{"formula": "Ga7Pd4La3", "sg": "C2/m", "xc": "r²SCAN+rVV10", "unit cell volume [Å³]": 543.2, "number of formula units Z": 2}
{"formula": "Ta3Sb", "sg": "Pm-3n", "xc": "PET-OMat-S (machine-learned potential)", "unit cell volume [Å³]": 149.8, "number of formula units Z": 2}